Computed values

Formula	Symmetry	Theory	Result
CaZn5S4Se2	No. 156	DFT-PBEsol	cell volume (Z = 1) 259.9 Å³; volume per atom 21.66 Å³
GaTaO4	Imm2	DFT-PBEsol	unit cell volume 524.0 Å³; number of atoms in the cell 48